Calculated properties

Ag3 Co2 Ni1 (space group #156) (+2% biaxial strain in the (0001) plane, other dimensions held) was studied in PBEsol (remark: doubtful), where its E(ε) − E(0) equals 12.26 meV per atom.
Ca2AuIn3 (space group Pmm2) was studied in r2SCAN, where its B0 equals 49 GPa.